zinc blende ZnS by QSGW with the vertex → quasiparticle band gap from QSGW including vertex corrections 3.93 eV, E$_{g}$^dir (QSGW + vertex) 3.93 eV; vs measured: band gap = 3.68 eV (zincblende, 300 K), band gap = 3.7 eV (zincblende, 300 K)
orthorhombic BaCaSn (Pnma, no. 62) by QSGW with the vertex → quasiparticle band gap from QSGW including vertex corrections 0.73 eV, E$_{g}$^dir (QSGW + vertex) 0.76 eV